Computed values

We ran r²SCAN on Nb3SeS3 (P63/m) and found that its elastic constant (C11) is 121 GPa, its elastic constant (C12) is 47.0 GPa, its elastic constant (C13) is 65.7 GPa, its elastic constant (C33) is 196 GPa and its elastic constant (C44) is 66.4 GPa.
When Na2Ga2SeTe3 (Fmm2) (biaxial ε_∥ = +2.4%, (010) plane) is calculated with SevenNet-l3i5 (machine-learned potential), the volume is 29.2 Å³ per atom.
We ran r²SCAN on YCuSi3 (P2/m) and found that its resistivity times mean free path along worst axis is 68.9 ×10⁻¹⁶ Ω m².
When the (201) surface of SrZrF6 (Cmme) (ending in 2 F over 2 F and 2 F) is calculated with r²SCAN, the filled surface states above valence top is 0.46 eV and the tensile surface stress averaged over directions is 1.7 N/m.